Computed values

* RbVO₆HP [Pbca]: r2SCAN electron effective mass along [100] 1.7 m_0
* CaRu2O6 [P-31m]: PBEsol+U (remark: without LO-TO splitting) highest optical phonon frequency at Γ 653 cm⁻¹
* C₁₀H₄N₄S₄ [P2₁/c]: r²SCAN+D3(BJ) m_e* 3.11 m_0
* AlCo₄ [I4/m]: r2SCAN shear modulus μ 71 GPa, Young's modulus 188 GPa
* CoCuP₂O₇ [P1]: r²SCAN+U C44 68.5 GPa, C55 51.9 GPa, C66 71.6 GPa, C14 -6.3 GPa, C15 30.7 GPa, C16 25.8 GPa
* Ga₄Co₂Hf₃ [P6̄]: r2SCAN average QTAIM charge of Hf 1.51 e, average QTAIM charge of Co -1.21 e, average QTAIM charge of Ga -0.53 e
* Ho₂ZnS₂O₁₄Te₂ [P1̄]: r2SCAN (remark: 4f levels left out) calculated volume deformation potential of the minimum direct band gap -0.37 eV, inverse volume compressibility 50.9 GPa
* OsSe₂ (osmium diselenide) [Pa3̄], temperature: 300: Boltzmann equation in PET-MAD, on a structure that the potential relaxed and DFT didn't Tr(κ_L)/3 at 300 K (BTE, ML interatomic potential) 20.72 W/m·K, BTE-calculated κ_latt in the direction of easiest heat flow at 300 K (ML interatomic potential) 20.72 W/m·K, Boltzmann-transport lattice thermal conductivity κ_l along the poorest-conducting direction at 300 K from a machine-learned force field 20.72 W/m·K, ratio of κ_L along the most conductive direction to that along the least conductive at 300 K (Boltzmann transport, ML interatomic potential) 1.00, MLIP-BTE average κ_lat at 300 K with no isotope scattering 22.23 W/m·K, mode-averaged relative phonon linewidth ⟨Γ/ω⟩ (MLFF + BTE, 300 K) 0.30 %